Simulation summary

compound, space group, method, result
KNbO3, "Pm-3m, #221", PBEsol, cell volume V 63.02 Å³; number of formula units Z 1
La2C2O, C2/c, PBEsol, volume of the unit cell (20 atoms) 369.5 Å³
CrNbCN, "P4/mmm, #123", PET-OMat-S (machine-learned potential), cell volume V 41.79 Å³; number of formula units Z 1
CdZnSSe, "P3m1, #156", optB86b-vdW, unit cell volume (12 atoms) 290.7 Å³; volume per atom 24.22 Å³